Formula & Space group & Theory & Remark & Total magnetization [μB per formula unit] \\
\hline
Al2SeO6 & P321 & r2SCAN & - & 0.00 \\
PtCo2RuAl4 & I4/mmm & PBEsol & - & 0.08 \\
Al2I3Br3 & Cm & rev-vdW-DF2 & - & 0.00 \\
V11O17 & R-3m & r2SCAN & the magnetic order is undecided & 15.52 \\
KAg(CO3)F & Pmc21 & PBEsol & - & 0.00 \\
La2TiFeO6 & P4/mmm & PBE & another spin order may be lower & 2.90 \\
BeMnF3 & Pm-3m & r2SCAN+U & - & 0.00 \\
KAgTeO3 & R3c & r2SCAN+rVV10 & - & 0.00 \\
CdPo & Pnnm & r2SCAN & - & 0.00 \\
FeCoB2 & P21/m & r2SCAN & - & 0.00 \\
SrNi2Ge2 & I4/mmm & PBE & - & 0.00 \\
ThSbF & I41md & r2SCAN+rVV10 & - & 0.00 \\
HfTiV2O8 & P2 & rVV10 & another spin order may be lower & 2.00 \\
hexagonal perovskite RbNiCl3 & - & r2SCAN+U & - & 0.00 \\
Ni4Al5O & P-4m2 & r2SCAN & - & 0.06 \\
AgCu7Ge8O8N8 & Cm & r2SCANh & - & 0.00 \\
CsAg2As & I41/amd & r2SCAN+rVV10 & - & 0.00 \\
Hf4NbCrN6 & Amm2 & rMS-RPBEl & another spin order may be lower & 3.30 \\
half-Heusler MnNiSb & - & PBEsol & - & 4.00 \\
GdBe13 & Fm-3c & r2SCAN+rVV10 & the magnetic order is undecided & 7.40 \\
LiBe2(BO3)F2 & R32 & r2SCAN+rVV10 & - & 0.00 \\
Ta2RhB2 & P4/mbm & PBE & - & 0.00 \\
CaZrN2 & R-3m & r2SCAN+rVV10 & - & 0.00 \\
LaTaOF6 & P21 & r2SCAN & - & 0.00 \\